First-principles data

cubic NaClO3 by rVV10 → energy of formation -0.76 eV per atom [observed: formation enthalpy -365.8 kJ/mol (cubic)]
hexagonal DyIr3B2 [P6/mmm], negative charge carriers (e⁻) by HSE06 → highest power factor over relaxation time (300 K) 2.0 ×10¹⁰ W/(m K² s), highest power factor over relaxation time (600 K) 6.0 ×10¹⁰ W/(m K² s), highest power factor over relaxation time (900 K) 11 ×10¹⁰ W/(m K² s)